First-principles data

At the DFT (LDA) level, W2TaHf2N5 in P3m1 shows a volume of the conventional unit cell of 105.7 Å³ and a number of atoms in the cell of 10.
At the r2SCAN+rVV10 level, Y3Li4S5 in R-3m shows a cell volume (hexagonal axes, 36 atoms) of 649.8 Å³.
At the PET-OMat-S (machine-learned potential) level, MnTiB in Fmmm shows a conventional cell volume (24 atoms) of 247.8 Å³ and a volume per atom of 10.33 Å³.
At the rev-vdW-DF2 level, Hf2TiSe3Te3 in P3m1 shows a cell volume (Z = 1) of 243.3 Å³.
At the HISS level, ordered CdS0.2Se0.2Te0.6 in R3m shows a unit cell volume (hexagonal axes, 30 atoms) of 942.7 Å³.
According to DFT-r2SCAN, Al3Zn2Ni4Fe2Ti in P-3m1 has a conventional cell volume (12 atoms) of 145.1 Å³.
At the HISS level, ZrSc4 in I4/m shows a cell volume (10 atoms) of 250.9 Å³.
According to r2SCAN+D4, YNbN2I2 in C2/m has a volume of the conventional unit cell (Z = 4) of 607.2 Å³ and a volume per atom of 25.30 Å³.
At the DFT-r2SCAN level, Li2Mg3Si2 in R3m shows a unit cell volume (hexagonal axes) of 382.2 Å³ and a number of formula units Z of 3.
At the PET-OMat-S (machine-learned potential) level, GaY3N4 in P3m1 shows a volume of the conventional unit cell of 133.1 Å³, a number of atoms in the cell of 8 and a volume per atom of 16.64 Å³.
According to BEEF-vdW, γ-silicon nitride has a unit cell volume (Z = 8) of 469.8 Å³ and a volume per atom of 8.390 Å³.
According to r2SCAN+rVV10, Pd2LaCaAs2 in P-3m1 has a volume of the unit cell of 129.4 Å³, a number of formula units Z of 1 and a volume per atom of 21.57 Å³.